DFT results

We ran r2SCAN on the Cd3Zn2S3Se2 (100) surface (Imm2) (film thickness 4.0 Å) and found that its surface energy γ is 0.35 J/m².
When silver gallium chromium oxide (Ag2GaCrO4) (P-3m1) is calculated with r²SCAN+U, the energy offset ΔE to the next same-spin valence band is 0.00 eV.
We ran r2SCAN on GeNb3O6 (P63/mcm) and found that its avg. Im ε_inter for λ from 800 to 2500 nm is 0.84.
We ran HSE06 on C30H36Cl4Mn2N6 (P-1) and found that its computed energy gap is 3.59 eV.
We ran MACE-MPA-0 (machine-learned potential) on magnesium gold indium germanide (Mg3Au2In3Ge) (Cm) and found that its Debye temperature from elastic constants is 125.3 K.
We ran vdW-DF2 on a neutral Sb vacancy in manganese palladium antimonide (Mn2Pd5Sb) (Pbam) (32-atom simulation cell) and found that its mean density of states in a window of roughly ±0.4 eV centred on EF is 0.387 states/eV per atom, its net spin magnetization integrated over the cell is 0.000 μB and its max. atomic spin moment ms is 3.927 μB.
When barium calcium titanium oxide (BaCaTi2O6) (P4/mmm) is calculated with LDA, the computed energy gap is 1.76 eV.
We ran r²SCAN with HSE06 band edges on a Li substitutional on Sr in strontium beryllium nitride (SrBe2N2) (I4/mcm) (remark: further charges may be stable) and found that its (0/−) CTL above the VBM is 0.50 eV and its (0/−) CTL below the CBM is 2.57 eV.
When β-ZrMo2O8(001)/cubic AlP(110) is calculated with r²SCAN+rVV10 with HSE06 band edges, the band offset VBM(ZrMo2O8) − VBM(AlP) is -2.52 eV and the band offset CBM(ZrMo2O8) − CBM(AlP) is -0.451 eV.
We ran r2SCAN on aluminum silicide (AlSi) (P-1) and found that its ρ is 2.29 g/cm^3, its energy above the lowest-energy combination of other phases is 138 meV atom⁻¹, its crystal binding energy relative to isolated atoms is 3.99 eV per atom and its density of states at the Fermi level is 0.02 per eV per atom.
We ran r2SCAN on the Sr-Pt-Zn-Al compound SrPt2ZnAl (I-4m2) and found that its average volume per atom is 19.7 Å3/atom.
When Li3Sr3Zn (Imm2) is calculated with r2SCAN, the total magnetic moment per atom is 0.00 μ_B/atom.
When lithium cadmium fluoride (LiCdF3) (P6322) is calculated with r2SCAN, the lithium electric field gradient (Vzz) is 0.035 ×10²¹ V/m², the electric field gradient asymmetry η at the lithium nucleus is 0.00, the absolute value of the nuclear quadrupole coupling constant of lithium is 0.033 MHz, the Li NQR frequency ν_NQR (highest line) is 0.017 MHz, the cadmium electric field gradient (Vzz) is 1.60 ×10²¹ V/m² and the electric field gradient asymmetry η at the cadmium nucleus is 0.00.
When TaW3S3Se5 (P1) is calculated with HSE06+D3(BJ), the mean density of states in a window of roughly ±0.4 eV centred on EF is 0.227 states/eV per atom.
When the Sr2Ni4GeSi (10-10) surface (P-3m1) (film thickness 7.0 Å) is calculated with HSE06, the work function φ is 2.99 eV.
We ran r²SCAN+U on nickel tungsten oxide (NiWO4) (P2/c) and found that its constant-volume specific heat capacity at 298 K is 0.357 J/(g K).